La4P3Se in Pm-3m by PET-OMAD-S (machine-learned potential) → formation energy per atom -1.58 eV per atom